First-principles data

Hf2AlC MAX phase [P63/mmc], (0001) surface by RPBE (remark: on the Hf side of (0001), next to Hf) => barrier to splitting gaseous CH4 in RPBE 0.865 eV, transition-state energy for splitting CH4 in RPBE 0.87 eV, energy of CH4's fragments side by side in RPBE -1.77 eV